First-principles data

Calculations on ordered Mg0.5Cd0.5GeAs2 in I-4 with DFT-PBEsol yield a cell volume V (16 atoms) of 396.1 Å³. Calculations on Na2Sb2TeSe3 in Pm with DFT-PBEsol yield a volume of the conventional unit cell of 213.4 Å³ and a number of atoms in the cell of 8. Calculations on GaMgNi2 in Fm-3m with DFT (LDA) yield a unit cell volume (16 atoms) of 193.2 Å³ and a volume per atom of 12.08 Å³. Calculations on AlGaMg3O6 in R3m with DFT-PBEsol yield a cell volume (hexagonal axes) of 358.8 Å³ and a number of atoms in the cell of 33.